First-principles data

Formula  Space group  Functional  Remark  Result
sodium monophosphide  #19  AMSET without the carriers' screening of phonons (r²SCAN's bands fitted to HSE06's, with spin-orbit coupling)  -  fraction of hole scattering due to polar phonons in the pure crystal at 600 K 98 %; best-to-worst-axis S²σ ratio at 600 K from AMSET, at the hole concentration that maximises the best-axis S²σ 2.3; AMSET best-axis power factor S²σ at optimal hole doping at 600 K 4.4 μW/(cm K²); σ (p = 10¹⁹ cm⁻³, 600 K, AMSET) 7 S/cm; AMSET-calculated mobility at 600 K for a hole concentration of 10¹⁹ cm⁻³ 4 cm2/V·s
La2Rh4SnP3  P-4m2  r2SCAN  -  lightness in the CIE L*a*b* color space 73; a* (CIELAB colour) 3; b* value 3; chroma C* 4
Ag₃(SO₄)F  #215  r2SCAN  signs depend on the cell's orientation  r41^ion -0.25 pm/V
Fr2Rb3IO6  C2/m  r2SCAN  -  distance to the convex hull 0.0 meV atom⁻¹; calculated density 6.02 g/cm3; formation energy per atom including spin-orbit coupling -1.254 eV atom⁻¹
amorphous Ge50Zn40Al10 oxide  -  r²SCAN+rVV10  a learned potential made the glass  mass density (ρ) 4.756 g/cm3; elastic modulus (E) 87.867 GPa; mean cation coordination number 4.492; avg. bond length 1.878 Å; formation energy relative to the pure elements -1.842 eV atom⁻¹
NaCa₁₂Sn₄SbTe₁₈(130)  #8  r2SCAN  perhaps lowered by a distortion  surface energy per unit area 0.39 J/m²
Cu2ZnGeSe4  I-4  HSE06 with spin–orbit coupling  -  undoped Seebeck coefficient at 600 K in the density-of-states scattering model -823 μV K⁻¹; undoped Seebeck coefficient at 900 K in the density-of-states scattering model -542 μV K⁻¹
magnesium manganese vanadium oxide (MgMn₂V₄O₁₂)  #5  r²SCAN+U  -  second-order elastic constant C11 139 GPa; second-order elastic constant C12 70.6 GPa; second-order elastic constant C13 77.1 GPa; second-order elastic constant C22 98.7 GPa; second-order elastic constant C23 61.1 GPa; second-order elastic constant C33 110 GPa